DFT results

## CoNiB₂ [Amm2]
GGA-PBEsol results
unit cell volume: 61.65 Å³
number of atoms in the cell: 8

## rock-salt AgCl [Fm3̄m]
MACE-MPA-0+D3(BJ) (machine-learned potential) results
unit cell volume: 168.7 Å³
number of atoms in the cell: 8

## Mg₂Pt₉Pd [P4/mmm]
PET-OMat-S (machine-learned potential) results
unit cell volume: 185.9 Å³
number of atoms in the cell: 12

## Ca2ScN3 [Immm]
GGA-PBEsol results
unit cell volume: 160.5 Å³
number of atoms in the cell: 12
volume per atom: 13.37 Å³

## RuAgAuO₅ [Imm2]
rev-vdW-DF2 results
unit cell volume (16 atoms): 235.9 Å³

## Mg₂Au₃Ag₄ [C2/m]
PET-OMat-S (machine-learned potential) results
unit cell volume: 321.1 Å³
number of formula units Z: 2

## Ag₂CuSnS₄ [I4̄2m]
r²SCAN results
unit cell volume: 352.8 Å³
number of atoms in the cell: 16

## perovskite BaZrS₃
vdW-DF-cx results
unit cell volume (Z = 4): 489.0 Å³
volume per atom: 24.45 Å³

## Ag₂CuAl [I4̄m2]
r²SCAN results
unit cell volume: 120.9 Å³
number of atoms in the cell: 8

## KBiO₂ [C2/c]
GGA-PBEsol results
unit cell volume (16 atoms): 300.2 Å³

## GaAl₂BN₄ [I4̄]
PET-OMat-S (machine-learned potential) results
unit cell volume (Z = 2): 153.3 Å³
volume per atom: 9.581 Å³

## HfSeTe [P6̄m2]
LDA results
unit cell volume: 153.5 Å³
number of formula units Z: 2

## SrGeSF [R-3m]
r²SCAN results
unit cell volume (hexagonal axes): 540.0 Å³
number of formula units Z: 6

## Rb₄Pb₉ [I4mm]
GGA-PBE results
unit cell volume: 1179 Å³
number of atoms in the cell: 26

## B2Al5P7 [R3m]
PET-OMAD-S (machine-learned potential) results
unit cell volume (hexagonal axes, Z = 3): 749.8 Å³
volume per atom: 17.85 Å³

## Pb₂SeTe [Cm]
PET-OMat-S (machine-learned potential) results
unit cell volume: 784.5 Å³
number of formula units Z: 6
volume per atom: 32.69 Å³

## PbInNH₂ [P6̄m2]
rev-vdW-DF2 results
unit cell volume (5 atoms): 93.76 Å³

## antifluorite Rb₂Se [Fm3̄m]
r2SCAN+D3(BJ)-ATM results
unit cell volume: 510.6 Å³
number of formula units Z: 4

## WFeP [P6̄2m]
r²SCAN results
unit cell volume: 109.1 Å³
number of atoms in the cell: 9

## Mo₂O₃ [R3̄c]
r²SCAN results
unit cell volume (hexagonal axes, Z = 6): 313.8 Å³

## Cu₂GaAlSe₄ [I4̄]
r2SCAN+rVV10 results
unit cell volume: 343.0 Å³
number of formula units Z: 2
volume per atom: 21.44 Å³

## Zn₂TeS [P4̄m2]
MACE-MPA-0 (machine-learned potential) results
unit cell volume: 99.46 Å³
number of formula units Z: 1

## Cs₂SbOCl₅ [I4mm]
r²SCAN results
unit cell volume: 548.1 Å³
number of atoms in the cell: 18

## MoWS₂Se₂ [P6̄m2]
PBE+D3(BJ) results
unit cell volume: 111.2 Å³
number of atoms in the cell: 6
volume per atom: 18.53 Å³